DFT results

formula  symmetry  functional  bulk elastic modulus [GPa]
Bi<sub>2</sub>AsSe<sub>2</sub>  C2/m  GGA-PBEsol  38
C<sub>8</sub>H<sub>9</sub>N<sub>3</sub>O  P-1  r²SCAN+rVV10  14
HfTa2N2Se2  P-3m1  r²SCAN  67
ZrTiPd  I4mm  r²SCAN  137
PbGeAs<sub>2</sub>O<sub>8</sub>  C2/m  r²SCAN  76
Ti<sub>2</sub>CrRh  P4/mmm  r²SCAN  168
NH<sub>4</sub>Al<sub>6</sub>(C<sub>3</sub>H<sub>6</sub>ON<sub>5</sub>)F<sub>20</sub>·H<sub>2</sub>O  P1  r²SCAN+rVV10  37
ScZrP2  R-3m  GGA-PBEsol  124
Cr2MoO6  P42/mnm  r²SCAN+U  226
Y3IrO  Cmcm  r²SCAN  103
ordered PtS<sub>1.25</sub>Se<sub>0.75</sub>  Pm  rVV10  52
Ti<sub>6</sub>GeSb  Pm-3  MACE-MPA-0 (machine-learned potential)  123
NaCaIrH<sub>6</sub>  F-43m  r²SCAN  47
Zr2Rh2Al  Immm  r²SCAN  162
CrTiO<sub>4</sub>  P2<sub>1</sub>/c  r²SCAN+U  242
Ba<sub>2</sub>Mg<sub>2</sub>P<sub>2</sub>O  P6<sub>3</sub>/mmc  PET-OMat-S (machine-learned potential)  53
LiMg<sub>3</sub>Cu<sub>8</sub>  R3m  r²SCAN  99
Ca<sub>6</sub>Ag<sub>5</sub>Bi  Immm  r²SCAN  40
Ni3Rh2  Immm  r²SCAN  229
CuIn<sub>3</sub>Sb<sub>2</sub>Te<sub>2</sub>  P-4m2  r²SCAN  46
NiRh<sub>3</sub>Al<sub>8</sub>  Pm-3m  r²SCAN  132
Ag<sub>4</sub>Mo<sub>5</sub>O<sub>17</sub>  P-1  r²SCAN  60
LaRu<sub>2</sub>GeN  Cmcm  r²SCAN  172
LaYO<sub>3</sub>  Ibca  r²SCAN  130